DFT results

monoclinic HfO2 in P2_1/c, lithium–yttrium defect pair (Li_i–Y_Hf)
functional: HSE
complex binding energy (energy cost of separating the pair) for E_F = E_v + E_g/2: 0.30 eV
complex binding energy (energy cost of separating the pair) for neutral defects: 5.26 eV